With r²SCAN+rVV10, we obtain for monoclinic rubidium neodymium protactinium selenide Rb<sub>2</sub>Nd<sub>2</sub>PaSe<sub>6</sub> in C2/m, No. 12 a hole mass (along a) of 39 m_e. Calculations on triclinic C<sub>16</sub>H<sub>18</sub>OS in P-1, No. 2 with r²SCAN+rVV10 yield a hole mass (at 28° from [110]) of 3.5 m_e, a hole mass (at 20° from [1−10]) of 5.9 m_e and a hole mass (at 14° from c) of 30 m_e. Calculations on monoclinic potassium rhenium oxide K<sub>2</sub>ReO<sub>4</sub> in C2/m, No. 12 with r2SCAN yield a hole mass (at 14° from a) of 6.6 m_e, a hole mass (along b) of 12 m_e and a hole mass (at 14° from the normal to the ab plane) of 14 m_e. With r²SCAN+U, we obtain for Sr8MgMn6O20 in P1 a hole mass (along a) of 28 m_e. With r2SCAN, we obtain for rhombohedral rubidium lithium rhodium fluoride Rb<sub>2</sub>LiRhF<sub>6</sub> in R-3m, No. 166 a hole mass (in the ab plane) of 32 m_e. Calculations on monoclinic Rb<sub>6</sub>HCl<sub>5</sub> in C2/m, No. 12 with r²SCAN+rVV10 yield a hole mass (at 12° from c) of 29 m_e, a hole mass (along b) of 37 m_e and a hole mass (at 12° from the normal to the bc plane) of 40 m_e. Calculations on monoclinic AgPdAs<sub>2</sub>O<sub>7</sub> in C2, No. 5 with r2SCAN yield a hole mass (along b) of 2.2 m_e, a hole mass (at 19° from the normal to the ab plane) of 5.8 m_e and a hole mass (at 19° from a) of 12 m_e. Calculations on Ba2CuUO6 in I4/m with r2SCAN yield a hole mass (in the ab plane) of 0.97 m_e. With r2SCAN, we obtain for monoclinic Li<sub>4</sub>(OH)<sub>3</sub>I in P2<sub>1</sub>/m, No. 11 a hole mass (along b) of 4.2 m_e, a hole mass (at 23° from a) of 6.7 m_e and a hole mass (at 14° from [101]) of 27 m_e. Calculations on orthorhombic indium hafnium oxide In<sub>2</sub>HfO<sub>5</sub> in Pnma, No. 62 with r2SCAN yield a hole mass (along a) of 2.2 m_e, a hole mass (along b) of 4.9 m_e and a hole mass (along c) of 18 m_e. With r²SCAN+rVV10, we obtain for C15H8F3NO2 in Cc a hole mass (along b) of 2.2 m_e and a hole mass (along c) of 2.7 m_e. With r²SCAN+rVV10, we obtain for tetragonal Cd<sub>4</sub>MnSeS<sub>4</sub> in I-4, No. 82 a hole mass (in the ab plane) of 2.0 m_e and a hole mass (along c) of 1.2 m_e. Calculations on trigonal Ge<sub>3</sub>Te<sub>2</sub>Se in P3m1, No. 156 with r²SCAN+rVV10 yield a hole mass (in the ab plane) of 0.23 m_e and a hole mass (along c) of 0.72 m_e. Calculations on NaSb3F10 in P63 with r2SCAN yield a hole mass (in the ab plane) of 9.7 m_e and a hole mass (along c) of 4.2 m_e. Calculations on monoclinic CaSO<sub>3</sub> in P2<sub>1</sub>/c, No. 14 with r2SCAN yield a hole mass (along a) of 1.9 m_e, a hole mass (normal to the ab plane) of 19 m_e and a hole mass (along b) of 23 m_e. Calculations on monoclinic C<sub>9</sub>H<sub>8</sub>O<sub>2</sub>S in P2<sub>1</sub>, No. 4 with r²SCAN+rVV10 yield a hole mass (along b) of 2.1 m_e, a hole mass (at 5° from c) of 8.5 m_e and a hole mass (at 5° from the normal to the bc plane) of 21 m_e.